Computed values

| crystal | symmetry | system | method | lowest q = 0 optical phonon frequency ν_opt (minus sign if imaginary) [cm⁻¹] |
|---|---|---|---|---|
| tetragonal La₄Au₂O | I4/mmm, no. 139 | - | MACE-MPA-0 (machine-learned potential) | 38.42 |
| rhombohedral SrRuZnH₆ | R3m, no. 160 | - | PBE0 | 61.79 |
| tetragonal CdIn₂SiN₄ | I4̄2m, no. 121 | under 10 GPa | GGA-PBEsol | 114.8 |
| rhombohedral Na₂LiRhCl₆ | R3, no. 146 | - | HSE | 65.94 |